First-principles data

formula; space group; case; functional; remark; result
MnAl2Te4; I-42m; [001], [110] shear strain component = +1.12%; HISS; -; computed band gap 2.36 eV
AgGaAl4S8; P-42m; electrons; HSE06 + spin-orbit coupling; -; "Seebeck coefficient at 300 K (doping 1e+18 per cm³) -412 μV/K; Seebeck coefficient at 300 K (doping 1e+19 per cm³) -228 μV/K; Seebeck coefficient at 300 K (doping 1e+20 per cm³) -129 μV/K; Seebeck coefficient at 300 K (doping 1e+21 per cm³) -57 μV/K"
Na2CuH3; Cmce; -; r2SCAN + spin-orbit coupling; -; "valence spin splitting 0.00 meV; valence spin splitting coefficient α 0.00 eV Å; conduction spin splitting 0.00 meV; conduction spin splitting coefficient α 0.00 eV Å"
Cu6Al; R-3m; -; PET-MAD-S 1.6 (machine-learned potential); -; volume 12.0 Å³/atom
CdSiN2; Pna21; electrons; HSE06 + spin-orbit coupling; -; "Seebeck coefficient at 600 K (doping 1e+18 per cm³) -447 μV/K; Seebeck coefficient at 600 K (doping 1e+19 per cm³) -253 μV/K; Seebeck coefficient at 600 K (doping 1e+20 per cm³) -94 μV/K"
Cs3SnPS7; P-1; -; HSE06 hybrid DFT; -; "computed least direct gap 3.25 eV; computed band gap with spin-orbit coupling 3.16 eV; computed least direct gap with spin-orbit coupling 3.25 eV"
CsBa2Co2F11; I-4m2; -; r2SCAN+U; -; "Neel temperature 6.9 K; mean field temperature 113 K; Curie Weiss temperature -116 K; magnon bandwidth 6.7 meV; fastest magnon speed 4.0 km/s; slowest magnon speed 1.2 km/s"
SrZr4(AsO4)6; R-3; -; r2SCAN meta-GGA; without LO-TO splitting; highest zone-center phonon 1000 cm-1